SiO2 [C2], +1.5% strain along [100], no Poisson relaxation by r2SCAN -> average distance from each atom to its closest neighbor 1.615 angstrom, min. O–1NN distance 1.606 angstrom, first-shell O bond distance (max.) 1.636 angstrom
YZrN [P-6m2] by r2SCAN -> mean atomic volume 18.1 Å^3/atom
GaBP2 [P3m1], under biaxial strain of -1.5% in the (0001) plane by LDA -> E_strain 5.739 meV per atom, mean in-plane stress σ_∥ (positive = tensile) -4.160 GPa
CaLaAl2Si2 [P-3m1] by PET-OMAD-S (machine-learned potential) -> G_VRH 38.27 GPa, VRH Young's modulus 95.27 GPa, single-crystal elastic constant C11 130.8 GPa, single-crystal elastic constant C12 49.93 GPa, single-crystal elastic constant C13 40.30 GPa, single-crystal elastic constant C33 69.32 GPa
ScMgPtGa [F-43m] by r2SCAN -> ratio of absorption cross-section to particle volume for a small sphere suspended in water at wavelengths of 400 to 700 nm 22 μm²/μm³, ratio of absorption cross-section to particle volume for a small sphere suspended in water at wavelengths of 700 to 1350 nm 4.9 μm²/μm³
BaRhSiN [P4/nmm] by r2SCAN -> 5p-projected electron count per Ba site in the occupied bands 6.0, occupied Ba 5p band centre relative to E_F -12.90 eV, 4d-projected electron count per Rh site in the occupied bands 8.5, occupied Rh 4d band centre relative to E_F -2.94 eV, 3p-projected electron count per Si site in the occupied bands 2.2, occupied Si 3p band centre relative to E_F -4.07 eV
NaCaPaS4 [Imma] by r2SCAN+rVV10 -> V_zz(Na) -0.25 ×10²¹ V/m², η of the EFG at Na 0.47, magnitude of e²qQ/h at the Na site 0.630 MHz, position of the highest-frequency peak in the sodium NQR spectrum 0.327 MHz, V_zz(Ca) 1.49 ×10²¹ V/m², η of the EFG at Ca 0.78
C16H12BrFO2S [P-1] by r2SCAN+rVV10 shifted to the HSE06 gap -> direct optical absorption onset E_onset at 1 μm⁻¹ 4.69 eV, computed absorption threshold measured from the band-gap energy 0.28 eV, direct optical absorption onset E_onset at 10 μm⁻¹ 4.81 eV, coefficient of direct absorption for 589 nm light 0.00 per μm, theoretical maximum power conversion efficiency of a 0.5 μm thick solar cell from direct absorption 0.0 %
C20H14Cl2N2 [P-1] by r2SCAN+rVV10 -> electron effective mass 9.20 m_e
Sr2SiO4 [Fddd], holes by r2SCAN+SOC -> Seebeck coefficient α for a doping density of 1e+18/cm³ at 600 K 774 μV K⁻¹, Seebeck coefficient α for a doping density of 1e+19/cm³ at 600 K 576 μV K⁻¹, Seebeck coefficient α for a doping density of 1e+20/cm³ at 600 K 378 μV K⁻¹, Seebeck coefficient α for a doping density of 1e+21/cm³ at 600 K 181 μV K⁻¹
CsPTeO5 [P-1] by r2SCAN -> mean atomic volume 18.3 Å^3/atom
In2Ta3Cl9 [C2/m] by r2SCAN+rVV10 -> bulk-to-shear modulus ratio 2.74, longitudinal speed of sound 2.43 km s⁻¹, transverse sound velocity 1.20 km s⁻¹, average sound velocity 1.35 km s⁻¹, Debye temperature T_D 138 K, minimum lattice contribution to the thermal conductivity 0.32 W m-1 K-1
InAl3N4 [Cm], electrons by PBEsol on HSE06 bands -> maximum phonon energy 106 meV
Pd3In [Pmmn] by r2SCAN -> density of states at the Fermi level 0.33 per eV per atom
Ba2PaAs3 [C2/m] by an optimally tuned hybrid (PBE-based) -> tuned amount of Fock exchange in the short range 21.5 %, spread of the Wannier function used for tuning 4.08 Å²
GaUCl5 [C2/c] by r2SCAN+U -> hole effective mass at 20° from the normal to the bc plane 2.7 m_e, m_h at 20° to [001] 3.5 m_e, hole effective mass along the b axis 7.3 m_e
Zn2TeSe [Cm], Te on Zn's site, site 2a at 0.24 0 0.75, in the growth that favours it most by r2SCAN+rVV10 with HSE06 band edges -> E_form (E_F at midgap) 2.21 eV
TiNb2CN2 [P-3m1] by HSE06 -> lowest optical phonon frequency at Γ (imaginary shown as negative) 154.2 cm-1
DyP5 [P21/m], at 300 K by r2SCAN -> lattice thermal conductivity κ_L in the a direction 6.2 W m-1 K-1, κ_L along b 9.0 W m-1 K-1, c-axis phonon thermal conductivity k_ph 7.9 W m-1 K-1
BiSI [P21/m] by r2SCAN+rVV10 -> electron effective mass 0.33 m_e
TiGeSe6 [C2/m] by r2SCAN+rVV10 -> elastic constant C46 -3.2 GPa
Y12Ni6Pb [Im-3], (100) surface, ending in 4 Y over Ni by r2SCAN -> surface energy σ 1.21 J m-2
PbBi6Te10 [R-3m] by r2SCAN+rVV10 -> average net Bader charge per Pb atom 0.74 e, average net Bader charge per Bi atom 0.78 e, average net Bader charge per Te atom -0.54 e
BaCa9Ir20 [P-3m1] by r2SCAN, harmonic -> minimum optical phonon frequency at q = 0 (r2SCAN, imaginary given as negative) 16 cm-1, highest optical phonon frequency at the Gamma point calculated with r2SCAN without LO/TO splitting 254 cm-1, lowest wavenumber of the cell-doubling phonons calculated with r2SCAN (negative if imaginary) 8 cm-1, frequency of the leading phonon instability in r²SCAN (negative, 0 if no mode is unstable) 0 cm-1, highest phonon frequency calculated with r2SCAN 256 cm-1, ⟨ω_ph⟩ (r2SCAN) 144 cm-1